Within r²SCAN, Co4Hf8As3P (space group Cm) is found to have a mean distance from the Co site to its 9 nearest neighbours of 2.649 Å.